GGA-PBEsol run on orthorhombic PtTa (Cmcm, orthorhombic) finished: bulk elastic modulus = 258 GPa
r²SCAN run on tetragonal Pd3YSi (P4mm, tetragonal) finished: bulk elastic modulus = 137 GPa
r²SCAN run on orthorhombic MnCoLiO4 (Imma, orthorhombic) finished: bulk elastic modulus = 161 GPa
r²SCAN run on V3AlB4 (Pmmm) finished: bulk elastic modulus = 233 GPa
r²SCAN run on orthorhombic Be3K2SiAs4 (C222, orthorhombic) finished: bulk elastic modulus = 41 GPa
r²SCAN run on tetragonal SnMg6Ca3GeSi3 (P4mm, tetragonal) finished: bulk elastic modulus = 52 GPa
SevenNet-l3i5 (machine-learned potential) run on tetragonal AgEuTeF (P4/nmm, tetragonal) finished: bulk elastic modulus = 44 GPa
r2SCAN+rVV10 run on rhombohedral RhSr2Ge (R3m, rhombohedral) finished: bulk elastic modulus = 30 GPa
r²SCAN run on NiPt2S4 (Fd-3m) finished: bulk elastic modulus = 133 GPa
r²SCAN run on tetragonal AlFeB (I41/amd, tetragonal) finished: bulk elastic modulus = 177 GPa
r²SCAN run on La2Cu4Ga3Ge (P-4m2) finished: bulk elastic modulus = 94 GPa
r²SCAN run on Zr2(PO4)3 (R-3c) finished: bulk elastic modulus = 89 GPa
r²SCAN run on Mg8Au (I4/mmm) finished: bulk elastic modulus = 47 GPa
r²SCAN run on rhombohedral WNb6 (R-3, rhombohedral) finished: bulk elastic modulus = 191 GPa
r²SCAN run on orthorhombic Ir4Sc3Si4 (Immm, orthorhombic) finished: bulk elastic modulus = 195 GPa
r²SCAN run on orthorhombic IrRe2B6 (Cmcm, orthorhombic) finished: bulk elastic modulus = 340 GPa
PET-OMAD-S (machine-learned potential) run on hexagonal NaCsS (P63/mmc, hexagonal) finished: bulk elastic modulus = 21 GPa
r²SCAN run on BaCa2(PO4)2 (R-3) finished: bulk elastic modulus = 88 GPa
r2SCAN+U run on monoclinic FeNdGe2O7 (P21/c, monoclinic) finished: bulk elastic modulus = 141 GPa
r2SCAN+rVV10 run on tetragonal NpRb2O4 (I4/mmm, tetragonal) finished: bulk elastic modulus = 64 GPa
MACE-MPA-0 (machine-learned potential) run on orthorhombic Sn2GaPtBa (Imm2, orthorhombic) finished: bulk elastic modulus = 54 GPa